First-principles data

We ran r2SCAN+rVV10 on Ba3RhN3 in P63/m and found that its maximum magnetic moment on an individual atom is 0.21 μB, its magnetic polarization J is 0.09 T and its absolute DOS spin polarization at EF is 62 %.